AcAl3(BO3)4 (R32, No. 155) was studied in r2SCAN, where its hole eff. mass (ab plane) equals 1.1 mₑ and its hole effective mass along the c axis equals 2.7 mₑ.

Within HSE06 with spin–orbit coupling, n-type carriers in AgCd2InS4 (I-42m, No. 121) is found to have a maximum power factor divided by relaxation time at 300 K of 1.6 ×10¹⁰ W/(m K² s), a maximum power factor divided by relaxation time at 600 K of 4.5 ×10¹⁰ W/(m K² s) and a maximum power factor divided by relaxation time at 900 K of 8.1 ×10¹⁰ W/(m K² s).

Within r²SCAN+U, the point defect V_W^0 in W3O8 (Pbam, No. 55) (4g site at (0.21, 0.41, 0), under W-rich conditions) is found to have an unrelaxed formation energy E_f of 11.49 eV and a net moment change of 0.6 Bohr magnetons.

Hf3CoIn (P2_1/m, No. 11) was studied in r2SCAN, where its reflectance at a wavelength of 450 nm equals 53 %, its reflectance at a wavelength of 550 nm equals 50 %, its reflectance at a wavelength of 633 nm equals 52 % and its reflectance at a wavelength of 650 nm equals 53 %.

PdSiSe (Pca2_1, No. 29) was studied in HSE06, where its calculated direct band gap equals 0.878 eV.

Within r²SCAN+rVV10, SrYAgSe3 (P2_1/m, No. 11) is found to have an energy separation between the two highest valence bands of 0.23 eV.

Within r²SCAN+rVV10, C12H26Cl2N2O2 (P-1, No. 2) is found to have a hole mass 16° off the bc-plane normal of 3.7 mₑ, an effective hole mass along a direction 10 degrees from the crystallographic b axis of 11 mₑ and a hole effective mass at 3° from the normal to the ab plane of 30 mₑ.

Within r²SCAN+rVV10, glassy C:H (49 at.% H, ρ = 1.513 g/cm³) (remark: a learned potential made the glass) is found to have a tensile modulus of 51.443 GPa, a mean coordination number of 3.364, a bond length (mean) of 1.451 Å, a formation energy of 0.062 eV/atom and a pressure (p) of 3.850 GPa.

CaAcZnGa (F-43m, No. 216) was studied in r2SCAN, where its calculated band gap including spin-orbit coupling equals 0.00 eV.

The point defect V_Li in Li4Ta3NbO12 (R3, No. 146) (crystallographic site 3a located at 0, 0, 0.5) was studied in r²SCAN with HSE06 band edges, where its no-phonon line energy for electron trapping by the defect in charge state 0 equals 4.24 eV, its lattice reorganization energy λ (e⁻ capture, initial q = 0) equals 1.38 eV, its avg. phonon energy (e⁻ capture at q = 0) equals 52 meV, its lower bound on the HR factor for electron capture at charge 0 equals 26.4, its classical electron capture barrier for charge state 0 equals 1.47 eV and its Eem (radiative e⁻ capture, initial charge 0) equals 2.85 eV.

Within r2SCAN, FePd2Se2 (Ibam) (remark: metallic, and in good metals electrons carry most of the heat) is found to have a bulk modulus divided by modulus of rigidity of 2.82, a P-wave velocity VP of 4.03 km/s, a transverse speed of sound of 1.98 km/s, a vm of 2.22 km/s, a Debye temperature of 259 K and a minimal lattice thermal conductivity (k_min) of 0.68 W m-1 K-1.

Within r²SCAN with HSE06 band edges, the point defect P_Ga in ordered Ga0.75Al0.25P (P-43m, No. 215) (growth conditions giving the lowest defect formation energy) is found to have a formation energy at the VBM for charge state +2 of -0.31 eV, a formation energy at the VBM for charge state +1 of 0.75 eV, a formation energy at the VBM for charge state 0 of 2.13 eV, a formation energy at the VBM for charge state -1 of 4.08 eV and a formation energy at the VBM for charge state -2 of 6.53 eV.

Within MACE-MPA-0 (machine-learned potential), GaIn3N2Sb2 (Pm, No. 6) (remark: doubtful: it relaxed to a cell whose proportions differ from the given one's by over 8%) is found to have a mean atomic volume of 23.8 Å^3/atom.

The (In_Hf–Ca_Hf) defect complex in monoclinic hafnia was studied in PBE0 (remark: the host may rearrange around Ca_Hf–In_Hf(-1)), where its (-/3-) transition level above the valence band equals 2.06 eV.

Within PBEsol, CaPdBi (F-43m, No. 216) is found to have a formation energy of -0.71 eV/atom.

Ti3Mn2Fe (P4/mmm) was studied in r2SCAN, where its ωp equals 4.50 eV, its root mean square (RMS) electron velocity on the Fermi surface equals 3.89 ×10⁵ m/s, its resistivity–mean free path product (ρλ) equals 10.0 ×10⁻¹⁶ Ω m², its minimum unscreened plasma frequency equals 4.07 eV, its largest intraband plasma frequency equals 4.71 eV and its resistivity–mean free path product along the best axis equals 8.83 ×10⁻¹⁶ Ω m².